[SevenNet-l3i5 (machine-learned potential)] Hf3 N7 Nb2 Zr2 in #160: shear modulus (Hill average) = 109.8 GPa, Young's modulus (Hill average) = 289.9 GPa, elastic constant C11 = 431.0 GPa, elastic constant C12 = 200.2 GPa, elastic constant C13 = 209.2 GPa, elastic constant C33 = 339.6 GPa
[SevenNet-0+D3(BJ) (machine-learned potential)] Ag1 Cs3 O1 in #194: shear modulus (Hill average) = 5.77 GPa, Young's modulus (Hill average) = 15.46 GPa, elastic constant C11 = 26.47 GPa, elastic constant C12 = 12.56 GPa, elastic constant C13 = 7.31 GPa, elastic constant C33 = 37.50 GPa
[PET-MAD-S 1.6 (machine-learned potential)] Mo4 Pt1 in #166: shear modulus (Hill average) = 76.99 GPa, Young's modulus (Hill average) = 206.8 GPa, elastic constant C11 = 347.4 GPa, elastic constant C12 = 208.6 GPa, elastic constant C13 = 119.5 GPa, elastic constant C33 = 388.3 GPa
[PET-MAD-S 1.6 (machine-learned potential)] YZr2N3 in P-3m1: shear modulus (Hill average) = 142.3 GPa, Young's modulus (Hill average) = 343.6 GPa, elastic constant C11 = 375.0 GPa, elastic constant C12 = 101.8 GPa, elastic constant C13 = 109.8 GPa, elastic constant C33 = 368.7 GPa
[PBEsol] ordered HgSe₀.₂₅Te₀.₇₅ in #38: shear modulus (Hill average) = 13.74 GPa, Young's modulus (Hill average) = 37.32 GPa, Poisson's ratio (Hill average) = 0.358, longitudinal speed of sound in a polycrystal = 2.797 km/s, transverse speed of sound in a polycrystal = 1.316 km/s, elastic Debye temperature = 137.4 K
[MACE-MPA-0 (machine-learned potential)] C1 Ga1 Mn1 Zr1 in #187: shear modulus (Hill average) = 55.16 GPa, Young's modulus (Hill average) = 140.8 GPa, elastic constant C11 = 169.1 GPa, elastic constant C12 = 62.02 GPa, elastic constant C13 = 85.62 GPa, elastic constant C33 = 139.6 GPa
[PET-OMat-S (machine-learned potential)] Ti5 W1 Zn2 in #139: shear modulus (Hill average) = 31.21 GPa, Young's modulus (Hill average) = 85.95 GPa, elastic constant C11 = 206.1 GPa, elastic constant C12 = 49.00 GPa, elastic constant C13 = 104.2 GPa, elastic constant C33 = 127.1 GPa
[MEAM (force field)] Pd1 V5 in #12 (remark: doubtful: it relaxed to a cell whose proportions differ from the given one's by over 8%): shear modulus (Hill average) = 48.54 GPa, Young's modulus (Hill average) = 133.3 GPa, Poisson's ratio (Hill average) = 0.373, longitudinal speed of sound in a polycrystal = 5.813 km/s, transverse speed of sound in a polycrystal = 2.615 km/s, elastic Debye temperature = 363.6 K
[PET-OMat-S (machine-learned potential)] Fe3 O8 Sb1 Zn2 in #166: shear modulus (Hill average) = 62.03 GPa, Young's modulus (Hill average) = 161.5 GPa, elastic constant C11 = 216.9 GPa, elastic constant C12 = 100.2 GPa, elastic constant C13 = 78.75 GPa, elastic constant C33 = 275.6 GPa
[rVV10] Fe1 Nb2 S6 in #8: shear modulus (Hill average) = 24.97 GPa, Young's modulus (Hill average) = 64.45 GPa, highest zone-centre vibration of the computed cell = 394.7 cm⁻¹, Poisson's ratio (Hill average) = 0.291
[SevenNet-0 (machine-learned potential)] F6 Sc1 Tl1 in #148 (remark: doubtful: it relaxed to a cell whose proportions differ from the given one's by over 8%): shear modulus (Hill average) = 24.28 GPa, Young's modulus (Hill average) = 56.92 GPa, elastic constant C11 = 54.70 GPa, elastic constant C12 = 2.89 GPa, elastic constant C13 = 23.88 GPa, elastic constant C33 = 56.28 GPa
[PET-OMat-S (machine-learned potential)] V5Mo2 in I4/mmm: shear modulus (Hill average) = 33.37 GPa, Young's modulus (Hill average) = 94.66 GPa, elastic constant C11 = 300.6 GPa, elastic constant C12 = 137.6 GPa, elastic constant C13 = 142.8 GPa, elastic constant C33 = 291.7 GPa
[PBEsol] Cs4 H4 S1 Se2 Te1 in #8: shear modulus (Hill average) = 3.59 GPa, Young's modulus (Hill average) = 9.54 GPa, highest zone-centre vibration of the computed cell = 2517 cm⁻¹, Poisson's ratio (Hill average) = 0.328, longitudinal speed of sound in a polycrystal = 1.980 km/s, transverse speed of sound in a polycrystal = 1.001 km/s
[r²SCAN] CsRbAgBi in Ama2: shear modulus (Hill average) = 5.17 GPa, Young's modulus (Hill average) = 13.85 GPa, energy relative to the P21/m structure = 8.34 meV/atom, Poisson's ratio (Hill average) = 0.339, longitudinal speed of sound in a polycrystal = 2.013 km/s
[PBEsol] Si5 Sn1 in #156: shear modulus (Hill average) = 44.31 GPa, Young's modulus (Hill average) = 112.0 GPa, elastic constant C11 = 137.8 GPa, elastic constant C12 = 55.10 GPa, elastic constant C13 = 39.81 GPa, elastic constant C33 = 166.4 GPa
[SevenNet-l3i5 (machine-learned potential)] Ag1 Al2 Au2 Sr1 in #164: shear modulus (Hill average) = 18.19 GPa, Young's modulus (Hill average) = 49.67 GPa, elastic constant C11 = 99.80 GPa, elastic constant C12 = 60.92 GPa, elastic constant C13 = 45.85 GPa, elastic constant C33 = 67.67 GPa
[PET-MAD-S 1.6 (machine-learned potential)] ordered AlP₀.₄As₀.₂Sb₀.₄ in #160: shear modulus (Hill average) = 35.48 GPa, Young's modulus (Hill average) = 89.82 GPa, elastic constant C11 = 113.2 GPa, elastic constant C12 = 39.85 GPa, elastic constant C13 = 33.87 GPa, elastic constant C33 = 134.6 GPa
[SevenNet-0 (machine-learned potential)] Co3 Cu1 Mo3 in #160: shear modulus (Hill average) = 23.43 GPa, Young's modulus (Hill average) = 67.22 GPa, elastic constant C11 = 249.6 GPa, elastic constant C12 = 162.3 GPa, elastic constant C13 = 126.5 GPa, elastic constant C33 = 223.2 GPa
[PBEsol] K2MgZnF6 in Fm-3m: shear modulus (Hill average) = 40.70 GPa, Young's modulus (Hill average) = 103.7 GPa, highest zone-centre vibration of the computed cell = 516.3 cm⁻¹, energy of mixing from KZnF3 and KMgF3 in the Pm-3m structure = 1.518 meV/atom, Poisson's ratio (Hill average) = 0.274, longitudinal speed of sound in a polycrystal = 6.021 km/s
[PET-MAD-S 1.6 (machine-learned potential)] Au3 Hf2 Rh1 in #99: shear modulus (Hill average) = 48.53 GPa, Young's modulus (Hill average) = 132.0 GPa, elastic constant C11 = 178.9 GPa, elastic constant C12 = 153.3 GPa, elastic constant C13 = 127.5 GPa, elastic constant C33 = 247.7 GPa
[Stillinger-Weber (force field)] Hg2Cd3S4Se in R3m: shear modulus (Hill average) = 31.90 GPa, Young's modulus (Hill average) = 81.49 GPa, elastic constant C11 = 105.8 GPa, elastic constant C12 = 39.36 GPa, elastic constant C13 = 36.62 GPa, elastic constant C33 = 111.7 GPa
[PBEsol] K2 P2 Rb2 Zn1 in #166: shear modulus (Hill average) = 8.53 GPa, Young's modulus (Hill average) = 21.92 GPa, elastic constant C11 = 30.44 GPa, elastic constant C12 = 11.45 GPa, elastic constant C13 = 6.60 GPa
[MACE-MPA-0 (machine-learned potential)] Cd2 Hg1 O6 Zn3 in #156: shear modulus (Hill average) = 23.76 GPa, Young's modulus (Hill average) = 66.21 GPa, elastic constant C11 = 140.2 GPa, elastic constant C12 = 75.89 GPa, elastic constant C13 = 79.01 GPa, elastic constant C33 = 196.9 GPa
[SevenNet-0+D3(BJ) (machine-learned potential)] NbS2H in R3m: shear modulus (Hill average) = 19.94 GPa, Young's modulus (Hill average) = 55.59 GPa, elastic constant C11 = 266.8 GPa, elastic constant C12 = 218.8 GPa, elastic constant C13 = 14.23 GPa, elastic constant C33 = 62.24 GPa
[SevenNet-0 (machine-learned potential)] Ag5 Pb1 in #155: shear modulus (Hill average) = 13.62 GPa, Young's modulus (Hill average) = 38.37 GPa, elastic constant C11 = 85.67 GPa, elastic constant C12 = 60.95 GPa, elastic constant C13 = 60.83 GPa, elastic constant C33 = 95.74 GPa
[PET-MAD-S 1.6 (machine-learned potential)] HgMg4SSe4 in R3m: shear modulus (Hill average) = 17.24 GPa, Young's modulus (Hill average) = 46.30 GPa, elastic constant C11 = 76.67 GPa, elastic constant C12 = 37.43 GPa, elastic constant C13 = 32.52 GPa, elastic constant C33 = 82.75 GPa
[PET-MAD-S 1.6 (machine-learned potential)] Cu1 Rh2 W1 in #47: shear modulus (Hill average) = 96.20 GPa, Young's modulus (Hill average) = 251.8 GPa, Poisson's ratio (Hill average) = 0.308, longitudinal speed of sound in a polycrystal = 5.058 km/s, transverse speed of sound in a polycrystal = 2.662 km/s, elastic Debye temperature = 368.9 K
[PBEsol] Cs2 Hg2 Sn1 Te4 in #12: shear modulus (Hill average) = 11.71 GPa, Young's modulus (Hill average) = 29.67 GPa, Poisson's ratio (Hill average) = 0.266, longitudinal speed of sound in a polycrystal = 2.375 km/s, transverse speed of sound in a polycrystal = 1.340 km/s
[SevenNet-l3i5+D3(BJ) (machine-learned potential)] Hg1 Mg1 S3 Zn1 in #44: shear modulus (Hill average) = 16.91 GPa, Young's modulus (Hill average) = 46.52 GPa, Poisson's ratio (Hill average) = 0.375, longitudinal speed of sound in a polycrystal = 4.214 km/s, transverse speed of sound in a polycrystal = 1.884 km/s, elastic Debye temperature = 224.3 K
[GAM] Al2 Au1 Cu1 O4 in #187, m/n superlattice, m = 1, n = 1: shear modulus (Hill average) = 69.10 GPa, Young's modulus (Hill average) = 179.8 GPa, highest zone-centre vibration of the computed cell = 760.0 cm⁻¹, Poisson's ratio (Hill average) = 0.301, longitudinal speed of sound in a polycrystal = 5.875 km/s, transverse speed of sound in a polycrystal = 3.133 km/s
[MACE-MPA-0 (machine-learned potential)] Ag5 Pt2 in #139, at the lattice parameters of Ag₅Cu₂: shear modulus (Hill average) = 38.07 GPa, Young's modulus (Hill average) = 105.5 GPa, elastic constant C11 = 191.8 GPa, elastic constant C12 = 109.7 GPa, elastic constant C13 = 153.7 GPa, elastic constant C33 = 178.9 GPa
[r²SCAN] TaW2Al in Immm (remark: doubtful: this method may have relaxed the cell to another structure than the given one): shear modulus (Hill average) = 43.35 GPa, Young's modulus (Hill average) = 122.2 GPa